compound  symmetry  theory  result
Zr₂Al₄C₅  R3̄m, no. 166  r2SCAN meta-GGA  298 K rms displacement ⟨u_c²⟩^(1/2) of zirconium atoms 0.055 angstrom; root mean square atomic displacement (Zr, ⊥ c, 298 K) 0.053 angstrom; 298 K rms displacement ⟨u_c²⟩^(1/2) of aluminum atoms 0.061 angstrom; root mean square atomic displacement (Al, ⊥ c, 298 K) 0.063 angstrom; 298 K rms displacement ⟨u_c²⟩^(1/2) of carbon atoms 0.061 angstrom; root mean square atomic displacement (C, ⊥ c, 298 K) 0.061 angstrom
Sr₃Ga₂P₄  C2/c, no. 15  r2SCAN meta-GGA  Sr a-axis RMS displacement at 298 K 0.101 angstrom; square root of the b-axis mean-square displacement of Sr at 298 K 0.095 angstrom; 298 K rms displacement ⟨u_c²⟩^(1/2) of strontium atoms 0.123 angstrom; Ga a-axis RMS displacement at 298 K 0.092 angstrom; square root of the b-axis mean-square displacement of Ga at 298 K 0.086 angstrom; 298 K rms displacement ⟨u_c²⟩^(1/2) of gallium atoms 0.093 angstrom
BaSr₂Te₃  P3̄m1, no. 164  r²SCAN+rVV10  298 K rms displacement ⟨u_c²⟩^(1/2) of barium atoms 0.110 angstrom; root mean square atomic displacement (Ba, ⊥ c, 298 K) 0.106 angstrom; 298 K rms displacement ⟨u_c²⟩^(1/2) of strontium atoms 0.110 angstrom; root mean square atomic displacement (Sr, ⊥ c, 298 K) 0.109 angstrom; 298 K rms displacement ⟨u_c²⟩^(1/2) of tellurium atoms 0.107 angstrom; root mean square atomic displacement (Te, ⊥ c, 298 K) 0.106 angstrom
Ca₂BN₂H  Pnma, no. 62  r2SCAN meta-GGA  Ca a-axis RMS displacement at 298 K 0.090 angstrom; square root of the b-axis mean-square displacement of Ca at 298 K 0.090 angstrom; 298 K rms displacement ⟨u_c²⟩^(1/2) of calcium atoms 0.099 angstrom; B a-axis RMS displacement at 298 K 0.089 angstrom; square root of the b-axis mean-square displacement of B at 298 K 0.087 angstrom; 298 K rms displacement ⟨u_c²⟩^(1/2) of boron atoms 0.088 angstrom
Pd₂Al  Pnma, no. 62  r2SCAN meta-GGA  Pd a-axis RMS displacement at 298 K 0.079 angstrom; square root of the b-axis mean-square displacement of Pd at 298 K 0.076 angstrom; 298 K rms displacement ⟨u_c²⟩^(1/2) of palladium atoms 0.078 angstrom; Al a-axis RMS displacement at 298 K 0.098 angstrom; square root of the b-axis mean-square displacement of Al at 298 K 0.079 angstrom; 298 K rms displacement ⟨u_c²⟩^(1/2) of aluminum atoms 0.085 angstrom
La₂AgGaS₅  Cmc2₁, no. 36  r2SCAN meta-GGA  Ga a-axis RMS displacement at 298 K 0.086 angstrom; square root of the b-axis mean-square displacement of Ga at 298 K 0.111 angstrom; 298 K rms displacement ⟨u_c²⟩^(1/2) of gallium atoms 0.089 angstrom; S a-axis RMS displacement at 298 K 0.095 angstrom; square root of the b-axis mean-square displacement of S at 298 K 0.103 angstrom; 298 K rms displacement ⟨u_c²⟩^(1/2) of sulfur atoms 0.098 angstrom
ZnSnGe₂O₆  C2/c, no. 15  r2SCAN meta-GGA  Zn a-axis RMS displacement at 298 K 0.117 angstrom; square root of the b-axis mean-square displacement of Zn at 298 K 0.155 angstrom; 298 K rms displacement ⟨u_c²⟩^(1/2) of zinc atoms 0.083 angstrom; Sn a-axis RMS displacement at 298 K 0.119 angstrom; square root of the b-axis mean-square displacement of Sn at 298 K 0.101 angstrom; 298 K rms displacement ⟨u_c²⟩^(1/2) of tin atoms 0.102 angstrom
Sc₄GeTe₄  C2/m, no. 12  r²SCAN+rVV10  Te a-axis RMS displacement at 298 K 0.089 angstrom; square root of the b-axis mean-square displacement of Te at 298 K 0.089 angstrom; 298 K rms displacement ⟨u_c²⟩^(1/2) of tellurium atoms 0.089 angstrom
Hf₃Nb₂Ga₃  P6₃/mcm, no. 193  r2SCAN meta-GGA  298 K rms displacement ⟨u_c²⟩^(1/2) of hafnium atoms 0.069 angstrom; root mean square atomic displacement (Hf, ⊥ c, 298 K) 0.065 angstrom; 298 K rms displacement ⟨u_c²⟩^(1/2) of niobium atoms 0.055 angstrom; root mean square atomic displacement (Nb, ⊥ c, 298 K) 0.063 angstrom; 298 K rms displacement ⟨u_c²⟩^(1/2) of gallium atoms 0.082 angstrom; root mean square atomic displacement (Ga, ⊥ c, 298 K) 0.065 angstrom
CaCr₂O₄ (calcium chromite)  Pnma, no. 62  r²SCAN+U  Ca a-axis RMS displacement at 298 K 0.066 angstrom; square root of the b-axis mean-square displacement of Ca at 298 K 0.061 angstrom; 298 K rms displacement ⟨u_c²⟩^(1/2) of calcium atoms 0.069 angstrom; Cr a-axis RMS displacement at 298 K 0.053 angstrom; square root of the b-axis mean-square displacement of Cr at 298 K 0.052 angstrom; 298 K rms displacement ⟨u_c²⟩^(1/2) of chromium atoms 0.052 angstrom
YInS₃  P2₁/m, no. 11  r²SCAN+rVV10  S a-axis RMS displacement at 298 K 0.124 angstrom; square root of the b-axis mean-square displacement of S at 298 K 0.106 angstrom; 298 K rms displacement ⟨u_c²⟩^(1/2) of sulfur atoms 0.131 angstrom
Ca₄CeN₄  C2/m, no. 12  r2SCAN meta-GGA  N a-axis RMS displacement at 298 K 0.095 angstrom; square root of the b-axis mean-square displacement of N at 298 K 0.091 angstrom; 298 K rms displacement ⟨u_c²⟩^(1/2) of nitrogen atoms 0.092 angstrom
Ba3Ge2N2  P21/m  r²SCAN+rVV10  Ba a-axis RMS displacement at 298 K 0.098 angstrom; square root of the b-axis mean-square displacement of Ba at 298 K 0.103 angstrom; 298 K rms displacement ⟨u_c²⟩^(1/2) of barium atoms 0.096 angstrom; Ge a-axis RMS displacement at 298 K 0.102 angstrom; square root of the b-axis mean-square displacement of Ge at 298 K 0.107 angstrom; 298 K rms displacement ⟨u_c²⟩^(1/2) of germanium atoms 0.101 angstrom
Bi₂NiAlO₆  R3, no. 146  r²SCAN+U  298 K rms displacement ⟨u_c²⟩^(1/2) of oxygen atoms 0.083 angstrom; root mean square atomic displacement (O, ⊥ c, 298 K) 0.079 angstrom
KCaUCl6  P-31c  r²SCAN+U  298 K rms displacement ⟨u_c²⟩^(1/2) of potassium atoms 0.179 angstrom; root mean square atomic displacement (K, ⊥ c, 298 K) 0.193 angstrom; 298 K rms displacement ⟨u_c²⟩^(1/2) of calcium atoms 0.205 angstrom; root mean square atomic displacement (Ca, ⊥ c, 298 K) 0.154 angstrom; 298 K rms displacement ⟨u_c²⟩^(1/2) of uranium atoms 0.201 angstrom; root mean square atomic displacement (U, ⊥ c, 298 K) 0.150 angstrom
BaLa2S4  Pnma  r²SCAN+rVV10  Ba a-axis RMS displacement at 298 K 0.099 angstrom; square root of the b-axis mean-square displacement of Ba at 298 K 0.093 angstrom; 298 K rms displacement ⟨u_c²⟩^(1/2) of barium atoms 0.099 angstrom; La a-axis RMS displacement at 298 K 0.093 angstrom; square root of the b-axis mean-square displacement of La at 298 K 0.081 angstrom; 298 K rms displacement ⟨u_c²⟩^(1/2) of lanthanum atoms 0.095 angstrom
La₃ZnAlS₇  P6₃, no. 173  r2SCAN meta-GGA  298 K rms displacement ⟨u_c²⟩^(1/2) of sulfur atoms 0.103 angstrom; root mean square atomic displacement (S, ⊥ c, 298 K) 0.093 angstrom
YPdGa₂  Cmcm, no. 63  r2SCAN meta-GGA  Y a-axis RMS displacement at 298 K 0.080 angstrom; square root of the b-axis mean-square displacement of Y at 298 K 0.081 angstrom; 298 K rms displacement ⟨u_c²⟩^(1/2) of yttrium atoms 0.086 angstrom; Pd a-axis RMS displacement at 298 K 0.078 angstrom; square root of the b-axis mean-square displacement of Pd at 298 K 0.081 angstrom; 298 K rms displacement ⟨u_c²⟩^(1/2) of palladium atoms 0.091 angstrom
L-antimony(III) oxyfluoride  Pnma, no. 62  r²SCAN+rVV10  Sb a-axis RMS displacement at 298 K 0.102 angstrom; square root of the b-axis mean-square displacement of Sb at 298 K 0.091 angstrom; 298 K rms displacement ⟨u_c²⟩^(1/2) of antimony atoms 0.105 angstrom; O a-axis RMS displacement at 298 K 0.148 angstrom; square root of the b-axis mean-square displacement of O at 298 K 0.084 angstrom; 298 K rms displacement ⟨u_c²⟩^(1/2) of oxygen atoms 0.134 angstrom
TiP₂ (titanium diphosphide)  Pnma, no. 62  r2SCAN meta-GGA  Ti a-axis RMS displacement at 298 K 0.059 angstrom; square root of the b-axis mean-square displacement of Ti at 298 K 0.060 angstrom; 298 K rms displacement ⟨u_c²⟩^(1/2) of titanium atoms 0.056 angstrom; P a-axis RMS displacement at 298 K 0.067 angstrom; square root of the b-axis mean-square displacement of P at 298 K 0.067 angstrom; 298 K rms displacement ⟨u_c²⟩^(1/2) of phosphorus atoms 0.064 angstrom
Nb₃SeBr₇  P3m1, no. 156  r²SCAN+rVV10  298 K rms displacement ⟨u_c²⟩^(1/2) of niobium atoms 0.104 angstrom; root mean square atomic displacement (Nb, ⊥ c, 298 K) 0.081 angstrom; 298 K rms displacement ⟨u_c²⟩^(1/2) of selenium atoms 0.099 angstrom; root mean square atomic displacement (Se, ⊥ c, 298 K) 0.094 angstrom; 298 K rms displacement ⟨u_c²⟩^(1/2) of bromine atoms 0.120 angstrom; root mean square atomic displacement (Br, ⊥ c, 298 K) 0.101 angstrom
Sr₂RhRuO₆  R3̄, no. 148  r2SCAN meta-GGA  298 K rms displacement ⟨u_c²⟩^(1/2) of oxygen atoms 0.103 angstrom; root mean square atomic displacement (O, ⊥ c, 298 K) 0.086 angstrom
Ba2Hf3O8  C2/m  r2SCAN meta-GGA  O a-axis RMS displacement at 298 K 0.090 angstrom; square root of the b-axis mean-square displacement of O at 298 K 0.087 angstrom; 298 K rms displacement ⟨u_c²⟩^(1/2) of oxygen atoms 0.086 angstrom
YCoGe₂  Cmcm, no. 63  r2SCAN meta-GGA  Ge a-axis RMS displacement at 298 K 0.097 angstrom; square root of the b-axis mean-square displacement of Ge at 298 K 0.078 angstrom; 298 K rms displacement ⟨u_c²⟩^(1/2) of germanium atoms 0.079 angstrom